DFT results

r²SCAN predicts that ZrOsP (Pnma) has a cell volume (12 atoms) of 184.4 Å³.
r²SCAN gives Ti24Ge5N21 (P-3m1) a unit cell volume (50 atoms) of 534.5 Å³ and a volume per atom of 10.69 Å³.